Computed values

When Co at the Zn position (Co_Zn) in Sr₃ZnPtO₆ (R3̄c, no. 167) is calculated with r2SCAN with HSE06 band edges, the (+1/+2) CTL below the CBM is 4.22 eV, the (0/+1) CTL above the VBM is 0.97 eV, the (0/+1) CTL below the CBM is 3.42 eV, the (−1/0) CTL above the VBM is 3.44 eV and the (−1/0) CTL below the CBM is 0.95 eV.

We ran DFT (r2SCAN) on EuAu2AlSi (P4/nmm) and found that its average Bader charge of Eu is 1.43 e, its average Bader charge of Au is -1.73 e, its average Bader charge of Al is 1.66 e and its average Bader charge of Si is 0.36 e.